First-principles data

| Formula | Space group | Functional | Result |
|---|---|---|---|
| Sc3Mn2IrGe3 | Amm2 | r2SCAN | unit-cell volume 306.6 Å³; number of formula units Z 2; volume per atom 17.03 Å³ |
| Cs3TlF6 | I4/mmm, #139 | SevenNet-l3i5+D3(BJ) (machine-learned potential) | cell volume (Z = 2) 495.5 Å³ |
| PbHfO2S | P4/mmm, #123 | PBE | volume of the unit cell 88.59 Å³; number of atoms in the cell 5; volume per atom 17.72 Å³ |
| Y2HgSe4 | Fd-3m, #227 | r2SCAN+rVV10 | unit cell volume 1603 Å³; number of formula units Z 8 |